Computed values

crystal  theory  remark  hydrostatic pressure [GPa]
non-crystalline H-Si-N-O (30 at.% Si, 17 at.% N and 10 at.% O, balance H, 2.040 g/cm3)  r2SCAN+rVV10  a learned potential made the glass  2.7